DFT results

r²SCAN run on C2PSSc4 (P-6m2, No. 187) finished: states at the Fermi level per eV per atom of its element (Sc 3d) = 0.080, states at the Fermi level per eV per atom of its element (C 2p) = 0.095, states at the Fermi level per eV per atom of its element (P 3p) = 0.59, states at the Fermi level per eV per atom of its element (S 3p) = 0.028
r²SCAN run on BaGa2Pd2Sc (P-3m1, No. 164) finished: states at the Fermi level per eV per atom of its element (Ba 5d) = 0.50, states at the Fermi level per eV per atom of its element (Sc 3d) = 0.94, states at the Fermi level per eV per atom of its element (Pd 4d) = 0.23, states at the Fermi level per eV per atom of its element (Ga 4s) = 0.031, states at the Fermi level per eV per atom of its element (Ga 4p) = 0.97
r²SCAN run on Al4CaPd6 (P-6m2, No. 187) finished: states at the Fermi level per eV per atom of its element (Ca 3d) = 0.29, states at the Fermi level per eV per atom of its element (Pd 4d) = 0.16, states at the Fermi level per eV per atom of its element (Al 3p) = 0.33
r²SCAN run on CaIrP (P213) finished: states at the Fermi level per eV per atom of its element (Ca 3d) = 0.13, states at the Fermi level per eV per atom of its element (Ir 5d) = 0.21, states at the Fermi level per eV per atom of its element (P 3p) = 0.16